First-principles data

monoclinic BaAl4GeTe8 (C2, #5) | r²SCAN | volume of the unit cell (28 atoms) 979.2 Å³
triclinic Ga2Al2TeSe5 (P1, #1) | DFT-LDA | volume of the conventional unit cell 253.2 Å³ | number of formula units Z 1
orthorhombic Mg5In (Cmcm, #63) | optB86b-vdW | volume of the unit cell 548.2 Å³ | number of formula units Z 4
monoclinic Hf2Nb3Ge4 (P2_1/c, #14) | r²SCAN | unit-cell volume (18 atoms) 311.8 Å³ | volume per atom 17.32 Å³